Computed values

At the r²SCAN level, NiSbAs (#31) shows an average Bader charge of Ni of -0.10 e, an average Bader charge of Sb of 0.31 e and an average Bader charge of As of -0.21 e. According to r²SCAN, Mg$_{2}$ZnAl$_{2}$ (#15) has an average Bader charge of Mg of 1.10 e, an average Bader charge of Zn of -1.65 e and an average Bader charge of Al of -0.28 e. According to r²SCAN, TiTaMn$_{2}$Ir$_{2}$Al$_{2}$ (#115) has an average Bader charge of Ti of 1.45 e, an average Bader charge of Ta of 1.31 e, an average Bader charge of Mn of -0.36 e, an average Bader charge of Ir of -2.98 e and an average Bader charge of Al of 1.96 e. At the r²SCAN level, BaGeV2O8 (P-3) shows an average Bader charge of Ba of 1.69 e, an average Bader charge of Ge of 2.63 e, an average Bader charge of V of 2.27 e and an average Bader charge of O of -1.11 e.